We ran r2SCAN on Ni3Cd in I4/mmm (no spin) (remark: doubtful: it includes the strain energy of another functional's geometry) and found that its energy with respect to the ferromagnetically initialized state is 39.99 meV per Ni atom.